DFT results

According to r²SCAN+rVV10, Sr12As5N2 (C2/m) has an ω_p of 1.09 eV, a root-mean-square Fermi velocity of 2.65 ×10⁵ m/s, a ρ_0λ product of 127 ×10⁻¹⁶ Ω m², a minimum unscreened plasma frequency of 1.01 eV, a highest plasma frequency ω_p in any direction of 1.15 eV and a resistivity × MFP along the best axis of 112 ×10⁻¹⁶ Ω m².
At the r²SCAN level, BaSr4Al5Sn (P-6m2) shows an ω_p of 2.54 eV, a root-mean-square Fermi velocity of 4.43 ×10⁵ m/s, a ρ_0λ product of 35.8 ×10⁻¹⁶ Ω m², a minimum unscreened plasma frequency of 2.44 eV, a highest plasma frequency ω_p in any direction of 2.72 eV and a resistivity × MFP along the best axis of 34.3 ×10⁻¹⁶ Ω m².
At the r²SCAN level, intermetallic SrFe2Sn2 (Pmmn) shows an ω_p of 2.19 eV, a root-mean-square Fermi velocity of 2.72 ×10⁵ m/s, a ρ_0λ product of 31.1 ×10⁻¹⁶ Ω m², a minimum unscreened plasma frequency of 1.47 eV, a highest plasma frequency ω_p in any direction of 2.99 eV and a resistivity × MFP along the best axis of 18.5 ×10⁻¹⁶ Ω m².
At the r²SCAN level, intermetallic Ba2CuIn3 (Cm) shows an ω_p of 3.01 eV, a root-mean-square Fermi velocity of 3.86 ×10⁵ m/s, a ρ_0λ product of 24.8 ×10⁻¹⁶ Ω m², a minimum unscreened plasma frequency of 2.81 eV, a highest plasma frequency ω_p in any direction of 3.24 eV and a resistivity × MFP along the best axis of 22.1 ×10⁻¹⁶ Ω m².
According to r²SCAN, intermetallic Ag2Au3In2 (C2/m) has an ω_p of 6.70 eV, a root-mean-square Fermi velocity of 11.0 ×10⁵ m/s, a ρ_0λ product of 12.6 ×10⁻¹⁶ Ω m², a minimum unscreened plasma frequency of 6.29 eV, a highest plasma frequency ω_p in any direction of 7.44 eV and a resistivity × MFP along the best axis of 10.9 ×10⁻¹⁶ Ω m².
According to r²SCAN, lanthanum magnesium iridium silicide (La2MgIr4Si3) (P-4m2) has an ω_p of 3.71 eV, a root-mean-square Fermi velocity of 3.62 ×10⁵ m/s, a ρ_0λ product of 14.8 ×10⁻¹⁶ Ω m², a minimum unscreened plasma frequency of 3.28 eV, a highest plasma frequency ω_p in any direction of 3.91 eV and a resistivity × MFP along the best axis of 13.7 ×10⁻¹⁶ Ω m².
According to r²SCAN, ordered Zr1.5Ti0.5Bi (Immm) has an ω_p of 2.23 eV, a root-mean-square Fermi velocity of 3.34 ×10⁵ m/s, a ρ_0λ product of 35.3 ×10⁻¹⁶ Ω m², a minimum unscreened plasma frequency of 2.20 eV, a highest plasma frequency ω_p in any direction of 2.27 eV and a resistivity × MFP along the best axis of 33.4 ×10⁻¹⁶ Ω m².
According to r²SCAN, intermetallic CrNi14Ga (P4/mmm) has an ω_p of 3.98 eV, a root-mean-square Fermi velocity of 2.73 ×10⁵ m/s, a ρ_0λ product of 10.8 ×10⁻¹⁶ Ω m², a minimum unscreened plasma frequency of 3.35 eV, a highest plasma frequency ω_p in any direction of 4.26 eV and a resistivity × MFP along the best axis of 9.77 ×10⁻¹⁶ Ω m².
At the r²SCAN level, intermetallic Ca2CuGa2 (C2/m) shows an ω_p of 3.06 eV, a root-mean-square Fermi velocity of 4.02 ×10⁵ m/s, a ρ_0λ product of 22.9 ×10⁻¹⁶ Ω m², a minimum unscreened plasma frequency of 2.16 eV, a highest plasma frequency ω_p in any direction of 3.96 eV and a resistivity × MFP along the best axis of 14.4 ×10⁻¹⁶ Ω m².
At the r²SCAN level, TiTaMoRu (P4mm) shows an ω_p of 5.37 eV, a root-mean-square Fermi velocity of 4.71 ×10⁵ m/s, a ρ_0λ product of 9.27 ×10⁻¹⁶ Ω m², a minimum unscreened plasma frequency of 4.88 eV, a highest plasma frequency ω_p in any direction of 5.60 eV and a resistivity × MFP along the best axis of 8.56 ×10⁻¹⁶ Ω m².
According to r²SCAN+rVV10, tin bismuth telluride (Sn2BiTe) (I4_1/amd) has an ω_p of 5.71 eV, a root-mean-square Fermi velocity of 8.97 ×10⁵ m/s, a ρ_0λ product of 14.6 ×10⁻¹⁶ Ω m², a minimum unscreened plasma frequency of 5.59 eV, a highest plasma frequency ω_p in any direction of 5.96 eV and a resistivity × MFP along the best axis of 13.6 ×10⁻¹⁶ Ω m².
According to r²SCAN, RbNbNiS3 (P21/m) has an ω_p of 0.43 eV, a root-mean-square Fermi velocity of 1.69 ×10⁵ m/s, a ρ_0λ product of 548 ×10⁻¹⁶ Ω m², a minimum unscreened plasma frequency of 0.15 eV, a highest plasma frequency ω_p in any direction of 0.65 eV and a resistivity × MFP along the best axis of 258 ×10⁻¹⁶ Ω m².
According to r²SCAN, intermetallic La4CuAu (Pnma) has an ω_p of 2.05 eV, a root-mean-square Fermi velocity of 2.16 ×10⁵ m/s, a ρ_0λ product of 28.5 ×10⁻¹⁶ Ω m², a minimum unscreened plasma frequency of 1.15 eV, a highest plasma frequency ω_p in any direction of 2.65 eV and a resistivity × MFP along the best axis of 18.5 ×10⁻¹⁶ Ω m².
According to r²SCAN, barium palladium tin arsenide (Ba2Pd4SnAs3) (P-4m2) has an ω_p of 3.94 eV, a root-mean-square Fermi velocity of 4.94 ×10⁵ m/s, a ρ_0λ product of 16.3 ×10⁻¹⁶ Ω m², a minimum unscreened plasma frequency of 2.42 eV, a highest plasma frequency ω_p in any direction of 4.51 eV and a resistivity × MFP along the best axis of 12.8 ×10⁻¹⁶ Ω m².
According to r²SCAN, Ba3YSb2O9 (P-3m1) has an ω_p of 2.12 eV, a root-mean-square Fermi velocity of 5.18 ×10⁵ m/s, a ρ_0λ product of 60.9 ×10⁻¹⁶ Ω m², a minimum unscreened plasma frequency of 0.55 eV, a highest plasma frequency ω_p in any direction of 2.57 eV and a resistivity × MFP along the best axis of 42.1 ×10⁻¹⁶ Ω m².
At the r²SCAN level, Y2Rh5InGa2 (P4/mbm) shows an ω_p of 3.63 eV, a root-mean-square Fermi velocity of 4.27 ×10⁵ m/s, a ρ_0λ product of 17.9 ×10⁻¹⁶ Ω m², a minimum unscreened plasma frequency of 2.58 eV, a highest plasma frequency ω_p in any direction of 5.13 eV and a resistivity × MFP along the best axis of 9.98 ×10⁻¹⁶ Ω m².
According to r²SCAN, niobium arsenide (Nb4As3) (Cmcm) has an ω_p of 2.46 eV, a root-mean-square Fermi velocity of 2.84 ×10⁵ m/s, a ρ_0λ product of 25.1 ×10⁻¹⁶ Ω m², a minimum unscreened plasma frequency of 2.30 eV, a highest plasma frequency ω_p in any direction of 2.58 eV and a resistivity × MFP along the best axis of 23.6 ×10⁻¹⁶ Ω m².
At the r²SCAN level, Nb2RhCu (P4/mmm) shows an ω_p of 6.24 eV, a root-mean-square Fermi velocity of 5.71 ×10⁵ m/s, a ρ_0λ product of 7.71 ×10⁻¹⁶ Ω m², a minimum unscreened plasma frequency of 6.16 eV, a highest plasma frequency ω_p in any direction of 6.39 eV and a resistivity × MFP along the best axis of 7.70 ×10⁻¹⁶ Ω m².